Computed values

compound	symmetry	theory	result
Ca11Pd4In9	Cmmm	DFT-r2SCAN	unit cell volume 1236 Å³; number of atoms in the cell 48; volume per atom 25.76 Å³
MnFeCo6	Amm2	DFT-r2SCAN	unit cell volume 181.8 Å³; number of atoms in the cell 16; volume per atom 11.36 Å³
Li2HfBr6	P-31m	SevenNet-0+D3(BJ) (machine-learned potential)	unit cell volume (9 atoms) 231.0 Å³
CaLaMg6	Amm2	DFT-r2SCAN	unit cell volume (16 atoms) 438.9 Å³